DFT results

| formula | space group | case | method | remark | gap of the paramagnet by DMFT [eV] | paramagnet's largest lasting local moment along one axis by DMFT [μB] | largest instantaneous local moment along one axis by DMFT [μB] |
|---|---|---|---|---|---|---|---|
| Cr2 Ho2 O7 | I41/a | double counting: following, kelvin: 600 | PBEsol+DMFT at 600 K, paramagnetic | 4f levels left out; 4f moments left out | 0.0 | 2.00 | 2.35 |
| Fe2 Li3 O6 Sb1 | Cm | double counting: following, bands: pbesol, kelvin: 600 | PBEsol+DMFT at 600 K, paramagnetic | - | 2.1 | 3.86 | 3.88 |